Simulation summary

formula & symmetry & case & method & Sommerfeld constant [mJ/(mol K²)] \\
\hline
Y3Ni2AuIn3 & P-62m & (10-10) surface, 6.5 Å film & PBEsol+DMFT & 26.802 \\
CuIrCl6 & C2/m & - & PBEsol+DMFT & 23.680 \\